Calculated properties

crystal & symmetry & theory & result \\
\hline
C$_9$H$_{13}$ClN$_2$O$_2$ & P$\bar{1}$, no. 2 & r2SCAN+rVV10 & unit cell volume 502.2 Å³; number of formula units Z 2 \\
hexagonal lanthanum oxide & P$\bar{3}$m1, no. 164 & DFT-PBE & unit cell volume (Z = 1) 83.40 Å³; volume per atom 16.68 Å³ \\